{"compound": "Hf2TiSiC4", "space_group": "P3m1", "method": "DFT (LDA)", "electron effective mass [m_e]": 0.50}
{"compound": "Br₃Y₂", "space_group": "C2/m", "method": "r2SCAN+rVV10", "electron density of states mass [m_e]": 4.1, "effective density of conduction states at 300 K [per cm³]": 2.1e+20, "distance to the next conduction band [eV]": 0.01, "hole mass [m_e]": 5.6, "hole density of states mass [m_e]": 8.8, "effective density of valence states at 300 K [per cm³]": 6.5e+20}